Calculated properties

Task: estimate the LDA+SOC result for tetragonal Co4Ni5 (I4/mmm).
Answer: magnetic moment 9.32 μB per formula unit

Task: estimate the GGA-PBEsol result for HfFeIr2Co2Ga2 (P-4m2) (remark: another spin order may be lower).
Answer: magnetic moment 3.92 μB per formula unit

Task: estimate the GGA-PBEsol result for Mg5FeS6 (C2/m) (remark: another spin order may be lower).
Answer: magnetic moment 4.00 μB per formula unit

Task: estimate the r2SCAN meta-GGA result for TlAuS2 (I-42d).
Answer: magnetic moment 0.00 μB per formula unit

Task: estimate the HSE06 hybrid DFT result for monoclinic LiNb3O8 (P2_1/c).
Answer: magnetic moment 0.00 μB per formula unit

Q: What does mBEEF give for hexagonal Co3Cu (P-6m2) (remark: another spin order may be lower)?
A: The magnetic moment is 5.23 μB per formula unit.

Q: What does WC give for trigonal RbNaMoF6 (P312) (remark: another spin order may be lower)?
A: The magnetic moment is 2.00 μB per formula unit.

Task: estimate the HISS result for trigonal HfVBr6 (P-31m).
Answer: magnetic moment 0.00 μB per formula unit